DFT (r2SCAN) gives ZnCd$_2$HgSe$_4$ (Pmm2, orthorhombic) a lowest optical phonon frequency at Γ (imaginary shown as negative) of 23.78 cm⁻¹, a Tr(κ$_L$)/3 at room temperature of 1.654 W m-1 K-1 and an isotropic average of the lattice thermal conductivity tensor at room temperature in the absence of isotopic disorder of 1.668 W m-1 K-1.
DFT (r2SCAN) gives Zn$_2$SSe (I$\bar{4}$2d, tetragonal) a cell volume per atom of 21 Å³ per atom.
PET-OMAD-S (machine-learned potential) predicts that K2N2Cl (C2/m) has an incompressibility of 18 GPa.
r²SCAN+rVV10 predicts that CsRaP (Pnma, orthorhombic) has a V$_{zz}$ at the Cs nucleus of 4.07 ×10²¹ V/m², an asymmetry parameter η of the Cs EFG tensor of 0.91, an absolute value of the nuclear quadrupole coupling constant of cesium of 0.337 MHz, a highest zero-field quadrupole resonance frequency of the Cs nuclei of 0.066 MHz, a V$_{zz}$ at the Ra nucleus of 15.8 ×10²¹ V/m² and an asymmetry parameter η of the Ra EFG tensor of 0.42.
r²SCAN+rVV10 predicts that C$_{10}$H$_{10}$O$_6$ (C2/c, monoclinic) has a m$_h$ at 3° to the (001) plane normal of 1.7 mₑ, a hole mass 3° off the a-axis of 5.7 mₑ and a hole effective mass along b of 7.3 mₑ.
DFT (r2SCAN) gives BDyPt₃ (P4mm, tetragonal) an avg. on-site spring constant k of Dy of 97 N/m, an avg. on-site spring constant k of Pt of 190 N/m and an avg. on-site spring constant k of B of 153 N/m.
HSE06+SOC gives valence-band holes in Mg$_4$CdTe$_5$ (P3m1, trigonal) a Seebeck coefficient α for a doping density of 1e+18/cm³ at room temperature of 353 μV K⁻¹, a Seebeck coefficient α for a doping density of 1e+19/cm³ at room temperature of 164 μV K⁻¹, a Seebeck coefficient α for a doping density of 1e+20/cm³ at room temperature of 61 μV K⁻¹ and a Seebeck coefficient α for a doping density of 1e+21/cm³ at room temperature of 25 μV K⁻¹.
r²SCAN+U predicts that Cr$_2$ZrTaO$_8$ (Cmmm, orthorhombic) has a C11 of 501 GPa, a C12 of 24.8 GPa, a C13 of 118 GPa, a C22 of 437 GPa, a C23 of 174 GPa and a C33 of 498 GPa.
a dielectric-dependent hybrid+SOC gives the SrZrO$_3$/KNbO$_3$ interface, pseudomorphic on SrZrO$_3$(001) a valence band offset (SrZrO$_3$ relative to KNbO$_3$) of -0.808 eV, a calculated band gap of SrZrO$_3$ of 5.925 eV and a calculated band gap of KNbO$_3$ of 2.672 eV.
HSE06+SOC predicts that electrons in MgAl2SiN4 (I-42m) has a Seebeck coefficient α for a doping density of 1e+18/cm³ at 900 K of -516 μV K⁻¹, a Seebeck coefficient α for a doping density of 1e+19/cm³ at 900 K of -320 μV K⁻¹ and a Seebeck coefficient α for a doping density of 1e+20/cm³ at 900 K of -144 μV K⁻¹.
r²SCAN+rVV10 gives Cu(100) on top of SnO$_2$(100) (remark: this method failed a lab check: work of separation) an ideal work of separation of 1.41 J/m^2.
r²SCAN+rVV10 with HSE06 band edges predicts that YP(100)/Ba$_2$ZnO$_3$(001) (remark: this method failed a lab check: a barrier's change between two metals on one substrate) has an n-type barrier height of 1.78 eV and a p-type barrier height of 2.69 eV.
SevenNet-0 (machine-learned potential) gives Ge$_6$SiO$_8$ (F$\bar{4}$3m, cubic) (remark: without LO-TO splitting) a highest optical phonon frequency at Γ of 791 cm⁻¹.
DFT (r2SCAN) predicts that the Se–vacancy pair moving on the As sublattice in zincblende AlAs (charge state +2) (remark: The guest and the vacancy have formal charges of one sign, so they may repel, and be kept together only by the definition) has a 3D migration barrier of 2.39 eV and a max. E$_{TS}$ over solute jumps of 2.13 eV.
r²SCAN+U predicts that LiNiRhO$_4$ (Imma, orthorhombic) has a nickel site moment of 1.24 Bohr magnetons and a rhodium site moment of -0.63 Bohr magnetons.
DFT (r2SCAN) predicts that HfCoP(210) (Pnma, orthorhombic) (top layer P, then Hf) has a work function Φ of 4.0 eV.
r²SCAN+rVV10 and r²SCAN predicts that BaAgAuSnSe$_4$ (C2, monoclinic) has a C11 of 67.5 GPa, a C12 of 24.0 GPa, a C13 of 28.1 GPa, a C22 of 43.3 GPa, a C23 of 23.5 GPa and a C33 of 59.5 GPa.
DFT (r2SCAN) gives NaCuHg$_2$F$_8$ (Cmmm, orthorhombic) a separation of the two highest valence bands in the VBM spin channel of 0.00 eV.
DFT (r2SCAN) predicts that LaYAu$_2$Ge$_2$ (Imm2, orthorhombic) has a cell volume per atom of 23 Å³ per atom.
r²SCAN with HSE06 band edges gives interstitial H in BiGaTeO6 (P312) (in the growth that favours it most) a formation energy ΔE$_f$ with the Fermi level at the center of the bandgap of 0.68 eV.
DFT (r2SCAN) predicts that interstitial Sn diffusion in wurtzite GaN (charge state +2) has a migration barrier within the (0 0 1) plane of 1.33 eV and a migration barrier ΔE$_m$ in all three dimensions (upper limit) of 2.30 eV.
DFT (r2SCAN) gives Mn$_2$Pd$_8$As (P4/mmm, tetragonal) a C11 of 218 GPa, a C12 of 128 GPa, a C13 of 133 GPa, a C33 of 210 GPa, a C44 of 73.6 GPa and a C66 of 78.1 GPa.
r²SCAN+D3(BJ) gives Sr2HgMoO6 (I4/m) a low-frequency dielectric constant of 122.
DFT (r2SCAN) predicts that Ba$_2$Au$_2$Ga (C2/m, monoclinic) has a ρλ along the worst axis of 48.6 ×10⁻¹⁶ Ω m².